First-principles data

Task: estimate the r2SCAN+D3(BJ) result for hexagonal NaSnP (space group P6$_3$mc).
Answer: unit cell volume (6 atoms) 148.9 Å³

Task: estimate the DFT (PBEsol) result for orthorhombic Sc$_2$AsSbO$_8$ (space group Cmmm).
Answer: unit cell volume 269.9 Å³ and number of formula units Z 2

Q: What does DFT-LDA give for La6YSe8 (space group Fm-3m)?
A: The unit cell volume is 1690 Å³ and the number of atoms in the cell is 60.

Q: What does PBE+D3(BJ) give for 3R-MoS$_2$?
A: The unit cell volume (hexagonal axes, 9 atoms) is 154.9 Å³.